MgRhH [P4/mmm] was studied in DFT-r2SCAN, where its unit cell volume (3 atoms) equals 33.06 Å³ and its volume per atom equals 11.02 Å³.